CeScSi in I4/mmm, no. 139, (001) biaxial strain, ε_∥ = -3%, ε_⊥ = 0; SevenNet-0 (machine-learned potential); lowest ω_opt(Γ) (< 0 if imaginary) 63.00 1/cm